r2SCAN+rVV10 gives IrPtTe₆ [R-3] a modulus of elasticity in shear of 36.5 GPa, a Young's modulus (Y) of 95.1 GPa, a ν of 0.30, a density ρ of 9.48 g/cc, a bulk modulus of 79.8 GPa and a universal elastic anisotropy (AU) of 0.44.
r2SCAN+U+rVV10 gives VFeCl₆ [C2/c] a modulus of elasticity in shear of 11.1 GPa, a Young's modulus (Y) of 28.0 GPa, a ν of 0.26, a density ρ of 2.87 g/cc, a bulk modulus of 17.3 GPa and a universal elastic anisotropy (AU) of 2.2.
r2SCAN+rVV10 gives C₂₂H₁₈Cl₂N₂Pd [P-1] a modulus of elasticity in shear of 4.5 GPa, a Young's modulus (Y) of 11.8 GPa, a ν of 0.32, a density ρ of 1.70 g/cc, a bulk modulus of 9.8 GPa and a universal elastic anisotropy (AU) of 5.0.
r2SCAN+U gives KCoPO₄·H₂O [Pc] a modulus of elasticity in shear of 26.1 GPa, a Young's modulus (Y) of 67.3 GPa, a ν of 0.29, a density ρ of 3.18 g/cc, a bulk modulus of 51.7 GPa and a universal elastic anisotropy (AU) of 0.96.
r2SCAN gives perovskite cesium calcium hydride a modulus of elasticity in shear of 20.8 GPa, a Young's modulus (Y) of 48.7 GPa, a ν of 0.17, a density ρ of 3.00 g/cc, a bulk modulus of 24.8 GPa and a universal elastic anisotropy (AU) of 0.00.
r2SCAN predicts that hafnium oxysulfide (HfOS) [P4/nmm] has a modulus of elasticity in shear of 98.3 GPa, a Young's modulus (Y) of 251 GPa, a ν of 0.28, a density ρ of 9.30 g/cc, a bulk modulus of 187 GPa and a universal elastic anisotropy (AU) of 0.07.
r2SCAN gives NaC₂O₂ [P2₁/c] a modulus of elasticity in shear of 18 GPa and a Young's modulus (Y) of 46 GPa.
r2SCAN+rVV10 gives Sc₄SiTe₃ [R-3m] a modulus of elasticity in shear of 42 GPa and a Young's modulus (Y) of 105 GPa.
r2SCAN+rVV10 predicts that Ta₁₀SeS₃ [P4mm] has a modulus of elasticity in shear of 58.6 GPa, a Young's modulus (Y) of 149 GPa, a ν of 0.27, a density ρ of 13.5 g/cc, a bulk modulus of 91.1 GPa and a universal elastic anisotropy (AU) of 1.6.
r2SCAN gives Sr4Pd4O11 [Pm] a modulus of elasticity in shear of 53.4 GPa, a Young's modulus (Y) of 141 GPa, a ν of 0.33, a density ρ of 6.38 g/cc, a bulk modulus of 134 GPa and a universal elastic anisotropy (AU) of 0.46.
r2SCAN gives calcium silicon nitride (CaSiN₂) [Pbca] a modulus of elasticity in shear of 90.9 GPa, a Young's modulus (Y) of 226 GPa, a ν of 0.24, a density ρ of 3.31 g/cc, a bulk modulus of 142 GPa and a universal elastic anisotropy (AU) of 0.84.
r2SCAN predicts that Pt₂Rh₃V₃ [Pmmm] has a modulus of elasticity in shear of 136 GPa, a Young's modulus (Y) of 338 GPa, a ν of 0.25, a density ρ of 12.7 g/cc, a bulk modulus of 221 GPa and a universal elastic anisotropy (AU) of 0.56.